Computed values

LiSb2 (Pa-3) was studied in PET-OMAD-S (machine-learned potential), where its cell volume equals 274.9 Å³, its number of formula units Z equals 4 and its volume per atom equals 22.91 Å³.
CrB-type NiZr was studied in vdW-DF2, where its cell volume (Z = 4) equals 142.8 Å³ and its volume per atom equals 17.85 Å³.
Within RPBE, Lu (lutetium) (P63/mmc) is found to have a cell volume (2 atoms) of 61.08 Å³.
Within SevenNet-0 (machine-learned potential), LiNbO3-type magnesium titanate is found to have a cell volume (hexagonal axes, 30 atoms) of 316.6 Å³.